InTlK₂Cl₈ (I-4, No. 82) (at p = 2 GPa) was studied in r2SCAN meta-GGA, where its relative volume change equals -9.600 %.